Simulation summary

DFT-r2SCAN predicts that Nd3Co13B2 (space group P6/mmm) has a B site magnetic moment without 4f moments of -0.08 Bohr magnetons.